Computed values

rhombohedral CoNi2Cu [R3m, No. 160] / PBE / total spin moment: 2.73 μB/formula unit
monoclinic CaTiCd4Sb4 [P2/m, No. 10] / PBE (remark: another spin order may be lower) / magnetic moment: 1.80 μB/formula unit
tetragonal Ca2Ir [I4/mcm, No. 140] / PBE / net moment per formula unit: 0.00 μB
monoclinic MnFeCo3PtNi2 [P2/m, No. 10] / EV93 (remark: another spin order may be lower) / magnetic moment: 13.03 μB/formula unit
cubic Mn3Ni8Al5 [Pm-3m, No. 221] / r2SCAN / magnetic moment per formula unit: 14.02 μB
triclinic Na3CuFe4O8 [P1, No. 1] / r2SCAN / net magnetic moment: 0.00 μB per formula unit
2H-barium cobaltate [P63/mmc, No. 194] / r2SCAN (remark: the magnetic order is undecided) / magnetic moment per formula unit: 1.0 μB
scheelite-type calcium molybdenum oxide [I41/a, No. 88] / r2SCANh / M_tot per f.u.: 0.00 Bohr magnetons
cubic Co17Ni12 [I-43m, No. 217] / r2SCAN / magnetic moment: 39.91 μB per formula unit
tetragonal zirconium oxide [I4/m, No. 87] / r2SCAN / total spin moment: 0.00 μB per formula unit
cubic RbTl2GaF6 [Fm-3m, No. 225] / r2SCAN / total spin moment: 0.00 μB per formula unit
TlPaF6 [Cmme] / r2SCAN / total magnetic moment per formula unit: 0.00 μB
monoclinic BeAlReO6 [P21, No. 4] / r2SCAN+rVV10 / net magnetisation: 0.00 μB per formula unit
monoclinic RuSbTe4 [P21/m, No. 11] / r2SCAN+rVV10 / net moment per formula unit: 0.00 μB
aeschynite-type YCrWO6 / r2SCAN / total spin moment: 0.00 μB/formula unit
HfNb3Fe3RuAl16 [P4mm] / r2SCAN (remark: the magnetic order is undecided) / net moment: 6.03 μB/formula unit